DFT results

r²SCAN predicts that marcasite-type IrN2 has a cell volume V of 55.43 Å³ and a number of atoms in the cell of 6.